Task: estimate the r2SCAN+rVV10 result for triclinic C₁₄H₈Cl₂N₂O₄ in P1̄.
Answer: occupation n_2p per C atom 2.5, normalized first moment of the occupied C 2p projected density of states about the VBM -5.57 eV, occupation n_1s per H atom 0.6, normalized first moment of the occupied H 1s projected density of states about the VBM -6.49 eV, occupation n_2p per O atom 4.6 and normalized first moment of the occupied O 2p projected density of states about the VBM -4.55 eV